| Formula | Symmetry | Method | Result |
|---|---|---|---|
| IrRb2Cl4F2 | No. 12 | r²SCAN+rVV10 | magnitude of e²qQ/h at the Cl site 40.6 MHz; highest-frequency Cl NQR line 20.4 MHz; EFG V<sub>zz</sub> (F) 16.4 ×10²¹ V/m²; fluorine electric field gradient (EFG) asymmetry parameter 0.42 |
| BaSb<sub>2</sub>F<sub>8</sub> | C2/m | r²SCAN+rVV10 | magnitude of e²qQ/h at the Sb site 397 MHz; highest-frequency Sb NQR line 117 MHz |
| YRhPd<sub>2</sub>B | P4/mmm | r2SCAN meta-GGA | magnitude of e²qQ/h at the Pd site 148 MHz; highest-frequency Pd NQR line 43.3 MHz; EFG V<sub>zz</sub> (B) -0.29 ×10²¹ V/m²; boron electric field gradient (EFG) asymmetry parameter 0.00; magnitude of e²qQ/h at the B site 0.282 MHz; highest-frequency B NQR line 0.141 MHz |
| La2MgIr4Sb3 | P-4m2 | r2SCAN meta-GGA | magnitude of e²qQ/h at the Mg site 0.851 MHz; highest-frequency Mg NQR line 0.255 MHz |
| Ca<sub>2</sub>Co<sub>2</sub>GaC | Immm | r2SCAN meta-GGA | magnitude of e²qQ/h at the Co site 47.2 MHz; highest-frequency Co NQR line 9.65 MHz; EFG V<sub>zz</sub> (Ga) -13.7 ×10²¹ V/m²; gallium electric field gradient (EFG) asymmetry parameter 0.64; magnitude of e²qQ/h at the Ga site 56.7 MHz; highest-frequency Ga NQR line 30.2 MHz |
| C<sub>10</sub>H<sub>28</sub>Cl<sub>2</sub>N<sub>2</sub>O<sub>2</sub>S<sub>2</sub> | P-1 | r²SCAN+rVV10 | magnitude of e²qQ/h at the N site 1.06 MHz; highest-frequency N NQR line 0.926 MHz; EFG V<sub>zz</sub> (S) -20.0 ×10²¹ V/m²; sulfur electric field gradient (EFG) asymmetry parameter 0.35; magnitude of e²qQ/h at the S site 33.6 MHz; highest-frequency S NQR line 17.2 MHz |
| CoIrAsO<sub>6</sub> | P-31c | r²SCAN+U | magnitude of e²qQ/h at the As site 20.5 MHz; highest-frequency As NQR line 10.3 MHz; EFG V<sub>zz</sub> (O) -10.1 ×10²¹ V/m²; oxygen electric field gradient (EFG) asymmetry parameter 0.45; magnitude of e²qQ/h at the O site 6.25 MHz; highest-frequency O NQR line 1.81 MHz |
| Rb<sub>4</sub>OBr<sub>2</sub> | I4/mmm | r²SCAN+rVV10 | magnitude of e²qQ/h at the Br site 18.6 MHz; highest-frequency Br NQR line 9.30 MHz |
| La<sub>2</sub>In<sub>5</sub>Ge | Pbam | r2SCAN meta-GGA | magnitude of e²qQ/h at the Ge site 83.9 MHz; highest-frequency Ge NQR line 13.9 MHz |
| LaMg<sub>2</sub>AgAu<sub>4</sub> | R-3m | r2SCAN meta-GGA | magnitude of e²qQ/h at the Mg site 8.87 MHz; highest-frequency Mg NQR line 2.66 MHz; silver electric field gradient (EFG) asymmetry parameter 0.00 |
| SrCu<sub>2</sub>BSe<sub>4</sub> | I-42m | r2SCAN meta-GGA | magnitude of e²qQ/h at the Cu site 6.04 MHz; highest-frequency Cu NQR line 3.02 MHz; EFG V<sub>zz</sub> (B) 0.15 ×10²¹ V/m²; boron electric field gradient (EFG) asymmetry parameter 0.00; magnitude of e²qQ/h at the B site 0.148 MHz; highest-frequency B NQR line 0.074 MHz |
| YRh2B2 | Fddd | r2SCAN meta-GGA | magnitude of e²qQ/h at the B site 1.05 MHz; highest-frequency B NQR line 0.580 MHz |